| crystal | symmetry | method | result |
|---|---|---|---|
| Er2Co(SO4)2(TeO3)2 | P-1, triclinic | r²SCAN+U | sizes of spin moments without 4f moments (with spin-orbit coupling, Co) 2.63 μB; net spin moment without 4f moments (with spin-orbit coupling) 3.00 μB per formula unit |
| rubidium promethium protactinium sulfide Rb2Pm2PaS6 | C2/m, monoclinic | r²SCAN+rVV10 | sizes of spin moments without 4f moments (with spin-orbit coupling, Pa) 0.87 μB; net spin moment without 4f moments (with spin-orbit coupling) 0.95 μB per formula unit |
| cesium promethium neptunium sulfide Cs3Pm3NpS8 | R-3m, rhombohedral | r²SCAN+rVV10 | sizes of spin moments without 4f moments (with spin-orbit coupling, Np) 2.81 μB |